First-principles data

formula  space group  case  method  remark  result
C7H11MnN5O7  P-1  -  HSE06  -  theoretical least direct gap 3.83 eV
Cu1 Ir1 Zr1  Cmcm  (100) slab, film 6.3 angstroms in thickness  r²SCAN+SOC  doubtful: it includes the strain energy of another functional's geometry  surface energy 2.15 J/m2
cubic Pd3Sn(100)/tetragonal ScPO4(110)  -  -  r²SCAN+rVV10  -  shortest distance across 2.21 Å; interface dipole 0.19 eV
Ag1 Al1 S1 Te1  Cc  -  r²SCAN+rVV10  -  theoretical least direct gap 1.94 eV; theoretical band gap with spin-orbit coupling 1.90 eV
cubic LaS(100)/cubic LaB6(111)  -  -  r²SCAN+rVV10  -  work of separation 1.17 J/m²; shortest distance across 2.68 Å; contact potential -1.94 eV
Ni2O(SO4)2·9H2O  P1  -  r²SCAN+rVV10  -  energy of formation -1.13 eV/atom
Ga3 Y1  R-3m  -  r2SCAN  -  unscreened plasma energy of free electrons 4.14 eV; least unscreened plasma energy over polarisations 3.56 eV; lowest plasmon 14.22 eV; plasmonic quality −ε1/ε2 at 633 nm 0.39; sunlight absorbed by an opaque piece 32 %; daylight through a 10 nm film 13 %
α-Al2O3  R-3c  Ga on Al's site next to Mg on Al's site  HSE06  some electrons of Ga_Al–Mg_Al(-3) may be the host's own  metastable transition level above valence band (-2/-3) 7.52 eV; metastable transition level below conduction band (-2/-3) 0.58 eV
Al1 Co1 Ir1 Mn1  F-43m  (110) slab, film 10.3 angstroms in thickness  PBEsol  -  surface energy 2.54 J/m2
tetragonal Pt2Si(100)/tetragonal V8N(110)  -  -  r²SCAN+rVV10  -  work of separation 4.52 J/m²; shortest distance across 2.40 Å; contact potential 1.51 eV
6H SiC(10-10)/cubic PbS(100)  -  -  r²SCAN+rVV10  -  shortest distance across 1.83 Å
Pd2 Rh1 Sc3 Sn3  P-62m  -  r2SCAN  -  elastic constant (C11) 210 GPa; elastic constant (C12) 94.8 GPa; elastic constant (C13) 87.0 GPa; elastic constant (C33) 142 GPa; elastic constant (C44) 65.2 GPa